Calculations on Gd3BiO3 (space group C2/m) with DFT (r2SCAN) yield a ρ_calc of 8.81 g/cm^3, an energy above the convex hull of competing phases of 8 meV per atom and an atomization energy per atom of 6.23 eV atom⁻¹.